MgZnO₂ in P4̄m2, uniaxial [001] strain of -2% / PBEsol / strain energy 0.783 meV/atom / σ_uniaxial (tensile > 0) -0.876 GPa
cubic trisodium antimonide, [001] axis strained by +1%, remaining dimensions unchanged / PBEsol / strain energy -0.151 meV/atom / σ_uniaxial (tensile > 0) 0.269 GPa
Si in Pm-3m, +2.25% biaxial strain in the (001) plane, other dimensions held / PET-MAD-S 1.6 (machine-learned potential) / strain energy 12.73 meV/atom / mean in-plane stress (negative in compression) 5.404 GPa
K₂BaMnV₂O₈ in P3̄m1, under biaxial strain of +1% in the (112̄0) plane / MACE-MPA-0 (machine-learned potential) / strain energy 1.032 meV/atom / mean in-plane stress (negative in compression) 1.037 GPa
IrMn₃Ag₂ in Pm, biaxially strained by -3% in the (001) plane, cell otherwise fixed / CHGNet 0.3.0 (machine-learned potential) (remark: doubtful) / strain energy 20.66 meV/atom / mean in-plane stress (negative in compression) -7.113 GPa
PbSiP2 in P3m1, -1.5% biaxial strain in the (0001) plane / optB88-vdW / strain energy 4.826 meV/atom / mean in-plane stress (negative in compression) -1.896 GPa
α-trigermanium tetranitride, [112̄0] axis strained by +2.4%, remaining dimensions unchanged / r2SCAN+D3(BJ) / strain energy 7.042 meV/atom / σ_uniaxial (tensile > 0) 7.562 GPa
3R-copper aluminum dioxide, uniaxial [0001] strain of -2% / LDA / strain energy 7.312 meV/atom / σ_uniaxial (tensile > 0) -11.91 GPa
RbCdCl3 in P63/mmc, +0.75% biaxial strain in the (10-10) plane / r2SCAN / strain energy 0.365 meV/atom / mean in-plane stress (negative in compression) 0.264 GPa
SnSi₃ in Cmcm, biaxially strained by -2.25% in the (100) plane, cell otherwise fixed / AM05 (remark: doubtful) / strain energy 11.79 meV/atom
Al₄GeO₈ in C2/m, [100] axis strained by +2%, remaining dimensions unchanged / MACE-MPA-0 (machine-learned potential) / strain energy 2.608 meV/atom / σ_uniaxial (tensile > 0) 4.103 GPa
Hg₃Zn₃SSe₅ in P3m1, under biaxial strain of +1.2% in the (0001) plane / r2SCAN / strain energy 2.078 meV/atom / mean in-plane stress (negative in compression) 1.135 GPa
Ga2S2Se in Cc, -1% biaxial strain in the (001) plane / r2SCAN / strain energy 1.042 meV/atom / mean in-plane stress (negative in compression) -0.734 GPa
Pb4Cd2Te5Se in C2/m, -1% biaxial strain in the (001) plane / PBE0 / strain energy 1.285 meV/atom / mean in-plane stress (negative in compression) -0.656 GPa
HfNi2Si2 in I4/mmm, +1% uniaxial strain along [110] / PET-OMAD-S (machine-learned potential) / strain energy 0.579 meV/atom / σ_uniaxial (tensile > 0) 1.376 GPa
Al₂NP in R3m, under biaxial strain of -1.5% in the (0001) plane / HSEsol / strain energy 5.785 meV/atom / mean in-plane stress (negative in compression) -4.072 GPa
Ti₅In in P6̄2m, under biaxial strain of +1% in the (0001) plane / SevenNet-l3i5 (machine-learned potential) / strain energy 1.220 meV/atom / mean in-plane stress (negative in compression) 1.106 GPa
CsCl-type RhIn in Pm-3m, -2% biaxial strain in the (001) plane / r2SCAN (remark: doubtful) / strain energy -2.102 meV/atom
Zn₃SSe₂ in I4̄m2, under biaxial strain of +0.8% in the (001) plane / PBEsol+D3 / strain energy 0.540 meV/atom / mean in-plane stress (negative in compression) 0.653 GPa
In2TeSe in Fmmm, -2.25% biaxial strain in the (010) plane / vdW-DF-cx / strain energy 6.454 meV/atom / mean in-plane stress (negative in compression) -1.592 GPa
AsOF in Pna2₁, uniaxial [001] strain of +1% / rVV10 (remark: doubtful: it relaxed to a cell whose proportions differ from the given one's by over 8%) / strain energy 0.065 meV/atom / σ_uniaxial (tensile > 0) 0.128 GPa
AgCu₃Zn₄ in P4/mmm, uniaxial [001] strain of -0.75% / r2SCAN (remark: doubtful: the k-mesh, or the interpolation on it, may be too coarse) / strain energy 0.169 meV/atom / σ_uniaxial (tensile > 0) -0.578 GPa
Na₂H₁₆SO₁₂ in P1̄, under biaxial strain of +1.5% in the (001) plane / r2SCAN+D3(BJ) / strain energy 0.564 meV/atom / mean in-plane stress (negative in compression) 0.702 GPa